C$_{6}$Yb [P6$_{3}$/mmc]; r2SCAN meta-GGA; elastic stiffness constant C$_{11}$ 763 GPa; elastic stiffness constant C$_{12}$ 83.9 GPa; elastic stiffness constant C$_{13}$ 51.1 GPa; elastic stiffness constant C$_{33}$ 150 GPa; elastic stiffness constant C$_{44}$ 27.8 GPa